Formula, Symmetry, Case, Theory, Remark, Result
CaPtGeSi, Cmcm, -, r²SCAN, -, field gradient Vzz (Ca) 1.55 ×10²¹ V/m²; field gradient's asymmetry (Ca) 0.27; quadrupole coupling size (Ca) 1.53 MHz; highest NQR line (Ca) 0.326 MHz; field gradient Vzz (Ge) 5.46 ×10²¹ V/m²
TiSnS2Se2, P-3m1, -, rVV10, -, volume 23.4 Å³ per atom
Bi in place of Si at the interface of WSi2(110) on Si(001), -, 1.12×10¹⁴ per cm², HSE06, an idealized interface; the same calculation in r2SCAN failed its lab check, "energy relative to the main interface site (in place of Si, in the interior of Si) 0.97 eV; energy relative to the main interface site (in place of Si, in the third atomic layer of Si) 0.43 eV; energy relative to the main interface site (in place of Si, in the second atomic layer of Si) 0.01 eV; energy relative to the main interface site (in place of Si, in the first atomic layer of Si) 0.00 eV; energy relative to the main interface site (in place of Si, in the interior of WSi2) 3.65 eV"
zinc telluride, -, pair made of substitutional Cl on the Te site and a Zn monovacancy, HSE06, another spin is within 0.1 eV, net spin moment (charge +1) 0 μB
HfTe4, P4/mcc, -, PBEsol+SOC, -, plasma energy (a) 2.0 eV; plasma energy (c) 2.7 eV
monoclinic V2O5(001) on a chalcopyrite ZnSnSb2(101) substrate, -, -, r2SCAN+rVV10 with HSE06 band edges, -, valence offset (film less substrate) -2.71 eV; conduction offset (film less substrate) -0.24 eV
ScHBr2, P63/mmc, -, r2SCAN+rVV10, -, distance to the next valence band 0.42 eV
LaHfNbIr2, I-4m2, -, r²SCAN, "metallic, and in good metals electrons carry most of the heat", bulk over shear modulus 3.20; longitudinal sound speed 4.16 km/s; transverse sound speed 1.95 km/s; mean sound speed 2.20 km/s; Debye temperature 235 K; minimum lattice thermal conductivity 0.58 W/(m K)
NiCr2S4, C2/m, at 600 K, r²SCAN, -, frequency below which heat is carried in 100 nm grains (50%) 84 cm-1; frequency below which heat is carried in 100 nm grains (90%) 189 cm-1
Ti6CoP2, P-62m, -, r²SCAN, -, field gradient Vzz (Co) 9.76 ×10²¹ V/m²; field gradient's asymmetry (Co) 0.00; quadrupole coupling size (Co) 99.1 MHz; highest NQR line (Co) 21.2 MHz; field gradient Vzz (P) 0.42 ×10²¹ V/m²; field gradient's asymmetry (P) 0.15
In5As3S3, Pmm2, under biaxial strain of +1.2% in the (010) plane, HSE06, -, volume 29.3 Å³ per atom
CaMn2(P2O7)2, P1, -, r2SCAN+U, -, energy above hull 27 meV/atom; density 3.25 g/cm³
ZrSe, P63/mmc, -, HSE06, -, calculated band gap 0.00 eV
tetragonal CrO2(100)/orthorhombic BaTiO3(100) stack, -, -, r2SCAN+rVV10 with HSE06 band edges, this method failed a lab check: a barrier's change between two metals on one substrate, electron barrier 1.28 eV; hole barrier 2.24 eV
CaZnAsCl, R-3m, -, r2SCAN+rVV10 shifted to the HSE06 gap, -, calculated onset above band gap 0.73 eV; onset of direct absorption at 10 per μm 2.97 eV; direct absorption at 589 nm 0.033 per μm; efficiency of an ideal solar cell 0.5 μm thick by direct absorption 8.6 %
L12 FePd3, Pm-3m, "substitutional Na on the Pd site, sublattice concentration 1/24", PBEsol, -, density of states within about 0.4 eV of the Fermi level 1.009 states/eV per atom; spin polarisation near the Fermi level -54.70 %; net spin moment of the cell 32.82 μB; largest spin moment on one atom 3.293 μB
Zn4V2O9, P21, vanadium self-interstitial, r2SCAN with HSE06 band edges, further charges may be stable, transition level above valence band (+4/+3) 1.65 eV; transition level below conduction band (+4/+3) 2.34 eV; transition level above valence band (+3/+2) 2.42 eV; transition level below conduction band (+3/+2) 1.57 eV
Y3Ir2Cu, Pnma, -, r²SCAN, -, states at the Fermi level 0.48 per eV per atom
Mn2Ge, P63/mmc, +1% biaxial strain in the (0001) plane, PBEsol, without LO-TO splitting, highest zone-center phonon frequency 290 cm⁻¹
Sc2GeTe4, C2/m, -, r2SCAN+SOC, "The undoped crystal's own electrons and holes change the coefficient by 10 μV/K or more up to 10¹⁹ per cm³ at 600 K and up to 10²⁰ at 900 K, and the second set's often at heavier doping and lower temperature too. Those values, of which some even have their sign reversed, hang on the gap, and on giving electrons and holes the same relaxation time. r2SCAN usually makes a gap too narrow. HSE06 gives these bands a gap of 0.66 eV", undoped conductivity over relaxation time (300 K) 0.0025 ×10¹⁸ per Ω m s; undoped conductivity over relaxation time (600 K) 0.23 ×10¹⁸ per Ω m s; undoped conductivity over relaxation time (900 K) 1.4 ×10¹⁸ per Ω m s
thorium nitride chloride, P4/nmm, p-type conduction, HSE06+SOC, -, highest power factor over relaxation time (300 K) 35 ×10¹⁰ W/(m K² s); highest power factor over relaxation time (600 K) 65 ×10¹⁰ W/(m K² s); highest power factor over relaxation time (900 K) 83 ×10¹⁰ W/(m K² s)
ZnHfN2, I-42d, -, r²SCAN, -, lattice constant a 4.701 Å; lattice constant c 9.728 Å
CrVS3, P21/m, -, r²SCAN, without LO-TO splitting, highest zone-center phonon frequency 417 cm⁻¹
Ca8MgPd2, C2/m, -, r²SCAN, -, mean Bader basin volume (Ca) 21.0 Å³; mean Bader basin volume (Mg) 72.1 Å³; mean Bader basin volume (Pd) 60.5 Å³
PtAu4, I4/m, +1.5% biaxial strain in the (100) plane, EAM (force field), -, "energy relative to the unstrained cell 2.925 meV/atom; mean in-plane stress, positive in tension 1.649 GPa"
WTi2SiC4, P3m1, -, PBEsol, -, density of states within about 0.4 eV of the Fermi level 0.349 states/eV per atom
C11H13N3O3, P21, -, r2SCAN+SOC, -, valence spin splitting 0.00 meV; conduction spin splitting 0.00 meV
Sb40As21Si9Se30 glass, -, -, r2SCAN+rVV10, a learned potential made the glass, density 5.06 g/cm³
Cu2Au3Zn3, P-62m, -, r²SCAN, -, absorption of a small sphere in water (400 to 700 nm) 22 μm²/μm³; absorption of a small sphere in water (700 to 1350 nm) 3.2 μm²/μm³
Sr3VSb3, C2/m, -, r²SCAN, -, volume 35.6 Å³ per atom
Ca2PdGa3, Imm2, without spin polarization, r²SCAN, -, density 5.06 g/cm³; cohesive energy 3.44 eV/atom; states at Fermi level 0.452 per eV per atom
Cu3SiO5, C2, -, r²SCAN, -, density 4.72 g/cm³; energy above competing phases 32 meV/atom; cohesive energy 4.88 eV/atom